K2B6H6 (space group Fm-3m), electrons / HSE06 with spin–orbit coupling / highest power factor over relaxation time (with a coefficient of at least 100 microvolt per K, 300 K): 15 ×10¹⁰ W/(m K² s)
Cs₂Li₂TiO₄ (space group P1̄, triclinic) / r2SCAN / electrons per atom (filled shells, Cs 5p): 5.9 / band centre from the valence band top (filled shells, Cs 5p): -7.19 eV / electrons per atom (filled shells, Ti 3d): 2.2 / band centre from the valence band top (filled shells, Ti 3d): -1.88 eV / electrons per atom (filled shells, O 2p): 5.2 / band centre from the valence band top (filled shells, O 2p): -1.25 eV
FeRh₃Al₂ (space group P4/mmm, tetragonal), +3% uniaxial strain along [100], other dimensions held / LDA / magnetic moment: 0.67 μB per atom
CsGdTe₄ (space group P4/nbm, tetragonal) / r²SCAN+rVV10 / field gradient Vzz (Cs): -5.86 ×10²¹ V/m² / field gradient's asymmetry (Cs): 0.00 / quadrupole coupling size (Cs): 0.486 MHz / highest NQR line (Cs): 0.104 MHz / field gradient Vzz (Gd): 3.59 ×10²¹ V/m² / field gradient's asymmetry (Gd): 0.00
Zr₄Si₂CN (space group P3̄m1, trigonal), -2.25% biaxial strain in the (0001) plane / optB86b-vdW / density of states within about 0.2 eV of the Fermi level: 0.345 states/eV per atom / energy relative to the unstrained cell: 13.45 meV/atom / mean in-plane stress, positive in tension: -6.175 GPa
K₂Mg(SO₄)₂·6H₂O (space group P2₁/c, monoclinic) / r2SCAN / vibrational free energy (50 K): 172 meV/atom / vibrational free energy (100 K): 171 meV/atom / vibrational free energy (200 K): 162 meV/atom / vibrational free energy (298 K): 149 meV/atom / vibrational free energy (600 K): 83 meV/atom / vibrational free energy (1000 K): -48 meV/atom
SrAlSiN₃ (space group P2₁, monoclinic) / r²SCAN+U ΔSCF, scaled to measurement / estimated energy of Ce³⁺'s lowest 4f-5d absorption: 2.89 eV
PtMoO₅ (space group P2₁/c, monoclinic) / r²SCAN+rVV10 / volume: 11.3 Å³ per atom
LaMgSn (space group P6₃/mmc, hexagonal) / r2SCAN / quadrupole coupling size (Mg): 9.13 MHz / highest NQR line (Mg): 2.74 MHz / field gradient Vzz (Sn): 3.54 ×10²¹ V/m² / field gradient's asymmetry (Sn): 0.00
Ca₄RhPd₃ (space group P4/mmm, tetragonal), neutral rhodium-on-palladium antisite (RhPd) (site 1 of 3), 32-atom cell / r2SCAN / density of states within about 0.4 eV of the Fermi level: 0.384 states/eV per atom
SrGeTeO₆ (space group P3̄1c, trigonal) / r2SCAN / nearest neighbours (Ge–O): 1.90 Å / nearest neighbours (Te–O): 1.93 Å / nearest neighbours (Sr–O): 2.54 Å
LaCuSbO (space group P4/nmm) / r2SCAN / logarithmic mean energy of the phonons that couple in r2SCAN: 6.3 meV / London penetration depth without defects in r2SCAN: 71 nm / coherence length without defects in r2SCAN: 655 nm / product of λ and the phonons' mean square energy in r2SCAN: 79 meV²